Calculated properties

| compound | symmetry | case | experimental value | theory | remark | energy of formation [eV/atom] |
|---|---|---|---|---|---|---|
| KNa2TlBr2Cl2 | P2/m | - | - | PBEsol+D3(BJ) | doubtful: it includes the strain energy of another functional's geometry | -1.7 |
| GaOSY$_3$ | P2$_1$/m | - | - | r2SCAN | - | -2.0 |
| AgCrSe2 | R3m | - | - | r2SCAN | - | -0.5 |
| As$_4$PdSr$_3$ | Immm | - | - | MACE-MPA-0 (machine-learned potential) | - | -0.9 |
| MoNi$_2$Te$_6$ | C2/m | - | - | LDA | not the ground state; doubtful: it includes the strain energy of another functional's geometry | 0.0 |
| AuGeP | R3m | - | - | r2SCAN | - | -0.1 |
| o-PSi | - | - | formation enthalpy -62 kJ/mol (298 K, relative to white phosphorus) | AM05 | it relaxed far from the starting structure | -0.2 |
| Ge$_2$HfO$_8$Ti | Cmm2 | - | - | PBEsol | - | -2.5 |
| MgPt$_2$SnSr | I$\bar{4}$m2 | - | - | r2SCAN | - | -0.9 |
| HfTe$_2$ | P6$_3$mc | - | - | r2SCAN+rVV10 | - | -1.0 |
| orthorhombic Bi$_2$O$_5$Si | Cmc2$_1$ | - | - | r2SCAN+rVV10 | - | -2.0 |
| GeSb$_2$Se$_6$ | P$\bar{1}$ | no spin | - | r2SCAN+rVV10 | - | -0.2 |